{"compound": "NdGa6", "space_group": "P4/nbm", "system": "neutral Ga vacancy (5-fold site), 28-atom cell, Ga-rich", "method": "DFT-PBEsol", "defect formation enthalpy ΔH_f [eV]": 1.31}
{"compound": "InErRb₂Br₆", "space_group": "P2₁/c", "method": "r2SCAN+rVV10", "avg. Bader vol. (Rb) [Å3]": 29.0, "avg. Bader vol. (Er) [Å3]": 15.1, "avg. Bader vol. (In) [Å3]": 30.7, "avg. Bader vol. (Br) [Å3]": 42.3}